Simulation summary

[N12-SX] ordered Sn0.5Ge0.5Se2 (C2/m, No. 12): computed E_g^dir = 1.128 eV
[r2SCAN+rVV10 shifted to the HSE06 gap] C11H16ClN5O2 (Cc, No. 9): long-wavelength refractive index = 1.71, electronic dielectric constant = 2.92, n(589 nm) = 1.74, Δn(λ → ∞) = 0.154, birefringence value (Δn) at λ = 589 nm = 0.176, Abbe no. = 34
[r2SCAN] Pd3ZnIn2 (P4/mmm, No. 123): energy width ΔE of the hyperbolic window = 0.00 eV, interband ε_2 averaged over 800–2500 nm = 15
[PBEsol+D3] antiperovskite Sr3SnO (Pm-3m, No. 221), under uniaxial strain of -1.6% in the [001] direction: lowest ω_opt(Γ) (< 0 if imaginary) = 86.08 cm-1
[r2SCAN] CaZrZn (I4/mmm, No. 139): optical reflectivity R at 450 nm = 50 %, optical reflectivity R at 550 nm = 62 %, optical reflectivity R at 633 nm = 60 %, optical reflectivity R at 650 nm = 61 %
[r2SCAN] V3CrGa2C2 (P3m1, No. 156): resistivity–mean free path product along the worst axis = 55.6 ×10⁻¹⁶ Ω m²
[PBEsol] Pt2Au3 (R-3m, No. 166), +2% equibiaxial strain in (0001) (remark: doubtful): strain energy = 10.90 meV/atom
[r2SCAN + SOC] Cs2Se3 (Cmc2_1, No. 36), positive charge carriers (holes) (remark: The undoped crystal's own electrons and holes change the coefficient by 10 μV/K or more up to 10¹⁹ per cm³ at 900 K, and the second set's often at heavier doping and lower temperature too. Those values, of which some even have their sign reversed, hang on the gap, and on giving electrons and holes the same relaxation time. r2SCAN usually makes a gap too narrow. HSE06 gives these bands a gap of 1.63 eV): thermoelectric power at room temperature and a carrier density of 1e+18 cm⁻³ = 668 uV/K, thermoelectric power at room temperature and a carrier density of 1e+19 cm⁻³ = 470 uV/K, thermoelectric power at room temperature and a carrier density of 1e+20 cm⁻³ = 275 uV/K, thermoelectric power at room temperature and a carrier density of 1e+21 cm⁻³ = 100 uV/K
[Meep, on r2SCAN+rVV10 with the gap of HSE06] PdSb4O6 (Fd-3m, No. 227): 248 nm extinction ratio as a wire-grid polarizer = 22.6 dB, 248 nm transmittance as a wire-grid polarizer = 46 %
[r2SCAN+rVV10 with HSE06 band edges] Ru(0001) on KCl(110) (rock salt structure): Schottky barrier Φ_n = 2.56 eV
[r2SCAN] ordered ZnSn0.5Si0.5As2 (I-4, No. 82) (remark: without LO-TO splitting): maximum zone-center phonon frequency (no LO-TO splitting) = 376 cm-1
[MGGAC] ordered Hf0.5Zr0.5Mo (Fm-3m, No. 225): Fermi velocity averaged over the Fermi surface = 4.292 10⁵ m/s
[HSE06] NaScS2 (R-3m, No. 166), (11-20) facet, 7.4 Å thick film: computed bandgap energy = 3.18 eV
[r2SCAN] wurtzite AlN (P6_3mc, No. 186), complex of an yttrium dopant on an aluminum site and a nitrogen interstitial: (+3/+2) defect level above the top of the valence band = -0.31 eV, (+2/+1) defect level above the top of the valence band = 0.22 eV, (+1/0) defect level above the top of the valence band = 1.28 eV, (0/-1) defect level above the top of the valence band = 2.08 eV, (-1/-3) defect level above the top of the valence band = 4.21 eV
[r2SCAN+rVV10 with HSE06 band edges] tetragonal BaSnF4, interstitial hydrogen: (+1/-1) defect level above the top of the valence band = 2.66 eV, (+1/-1) defect level below the bottom of the conduction band = 1.74 eV
[r2SCAN] Hf3Co2Cu (Cmmm, No. 65): E_f = -0.30 eV/atom
[r2SCAN] Ba9Ga4 (I4/m, No. 87): spontaneous magnetization = 0.010 T, spin polarization of the density of states at the Fermi level = -22 %
[PBEsol] BiSb3O8 (C2, No. 5): polycrystalline shear wave velocity = 2.855 km/s, θ_D^el = 401.4 K
[r2SCAN] Ni2ZrSi (P6_3/mmc, No. 194): magnitude of e²qQ/h at the Zr site = 20.8 MHz, highest ν_NQR(Zr) = 6.24 MHz, principal component of the electric field gradient at the silicon site = 4.03 ×10²¹ V/m², EFG asymmetry parameter η at the Si site = 0.00
[r2SCAN+rVV10] ordered WTe0.5Se1.5 (Pm, No. 6): Drude plasma frequency = 0.57 eV, rms Fermi velocity ⟨v_F²⟩^(1/2) = 2.00 ×10⁵ m/s, ρλ = 333 ×10⁻¹⁶ Ω m², lowest plasma frequency ω_p = 0.29 eV, ω_p,max = 0.68 eV, best-axis ρλ = 231 ×10⁻¹⁶ Ω m²
[r2SCAN] Sc3Pd2CuIn3 (P-62m, No. 189): occupation n_5s per In atom = 1.2, barycentre of the filled part of the In 5s band referenced to the Fermi energy = -5.91 eV, occupation n_5p per In atom = 2.6, barycentre of the filled part of the In 5p band referenced to the Fermi energy = -2.63 eV
[r2SCAN+rVV10] KZnInSe3 (P2_1/m, No. 11): principal component of the electric field gradient at the potassium site = -0.40 ×10²¹ V/m², EFG asymmetry parameter η at the K site = 0.46, magnitude of e²qQ/h at the K site = 0.587 MHz, highest ν_NQR(K) = 0.304 MHz, principal component of the electric field gradient at the zinc site = -1.25 ×10²¹ V/m², EFG asymmetry parameter η at the Zn site = 0.76
[r2SCAN+rVV10] Rb2CdPb (Cmcm, No. 63), (100) facet: surface energy γ = 0.26 J/m²
[HSE06] Mg2CdSe3 (Cc, No. 9), selenium on the cadmium site (remark: further charges may be stable): (+2/+1) defect level above the top of the valence band = 0.35 eV, (+2/+1) defect level below the bottom of the conduction band = 2.53 eV, (+1/0) defect level above the top of the valence band = 0.79 eV, (+1/0) defect level below the bottom of the conduction band = 2.10 eV, (0/-2) defect level above the top of the valence band = 2.22 eV, (0/-2) defect level below the bottom of the conduction band = 0.67 eV
[r2SCAN+rVV10] monoclinic Ni3Sn4(100) grown on H-phase Ti2AlN(0001): d_min (film–substrate) = 2.32 angstrom
[r2SCAN with HSE06 band edges] Ag2MgSnS4 (P-42m, No. 111), silver on the magnesium site, in the growth limit that most favours this defect: defect formation energy ΔH_D,q (q = +2, E_F = E_V) = 1.08 eV, defect formation energy ΔH_D,q (q = +1, E_F = E_V) = 0.55 eV, defect formation energy ΔH_D,q (q = 0, E_F = E_V) = 0.35 eV, defect formation energy ΔH_D,q (q = -1, E_F = E_V) = 1.04 eV
[HSE06 + SOC] La2Hf2O7 (Cmc21), holes (remark: The holes are so heavy that they may hop rather than move in bands, which the calculation assumes): thermoelectric power at 600 K and a carrier density of 1e+18 cm⁻³ = 799 uV/K, thermoelectric power at 600 K and a carrier density of 1e+19 cm⁻³ = 600 uV/K, thermoelectric power at 600 K and a carrier density of 1e+20 cm⁻³ = 403 uV/K, thermoelectric power at 600 K and a carrier density of 1e+21 cm⁻³ = 210 uV/K
[r2SCAN+rVV10] SrRhBi3 (Pmn2_1, No. 31): N(E_F) = 0.54 per eV per atom
[r2SCAN+rVV10] ordered BaTe0.75Se0.25 (Pmmm, No. 47), 600 K: upper cut-off frequency enclosing 50% of the integrated spectral thermal conductivity κ(ω) = 41 cm-1, upper cut-off frequency enclosing 90% of the integrated spectral thermal conductivity κ(ω) = 78 cm-1
[r2SCAN+rVV10] ScIn3S6 (R32, No. 155): volume = 21.8 Å³ per atom
[r2SCAN+rVV10] 1L MoS2/Cr(100) (remark: the sheet didn't stay whole): ideal work of separation (unrelaxed) = 3.222 J/m², out-of-plane spacing between the 2D layer and the electrode = 1.586 angstrom, WF of the contact = 4.170 eV, vacuum level with the sheet relative to that without it = 0.835 eV
[r2SCAN] La2TiPd3Ge4 (P-4m2): optical dielectric constant (real part, 633 nm) = -0.80, imaginary part of the relative permittivity at 633 nm = 18